Calculated properties

AlOCl [Pca2$_1$, no. 29] by r2SCAN+rVV10 with independent particles and G0W0's gap, at 230 nm → refractive-index anisotropy Δn at 230 nm (when below the direct energy gap) 0.081, sub-direct-gap refractive index n(230 nm) 1.63